Computed values

When triclinic AgAlSiTeSe3 [P1, #1] is calculated with DFT (PBEsol), the cell volume (Z = 1) is 176.8 Å³.
When PdTiO2 [Pmma] is calculated with r²SCAN+U+rVV10, the cell volume V is 396.5 Å³ and the number of atoms in the cell is 32.